TaBiCa<sub>2</sub>O<sub>6</sub> [Cmc2<sub>1</sub>, orthorhombic] by DFT-r2SCAN → theoretical energy gap of the non-polar reference 1.50 eV
Ga7BN8 [Cm] by DFT-r2SCAN → theoretical energy gap of the non-polar reference 1.53 eV